Computed values

## monoclinic BiSe2(10-1)/trigonal CaMg2Sb2(0001) interface
r2SCAN+rVV10 results
shortest distance across: 2.55 Å

## MnHgS2 (P3m1)
r²SCAN results
formation energy: -0.65 eV/atom

## Ir0.75Ti0.25O2 (P42/mnm), random alloy
r²SCAN results
mean nearest neighbour distances (Ir–O): 1.98 Å
mean nearest neighbour distances (Ti–O): 1.96 Å

## (11-20) Bi2CdK4 surface (R-3m, No. 166), slab thickness = 15.2 Å
LDA results
surface electron affinity: 3.12 eV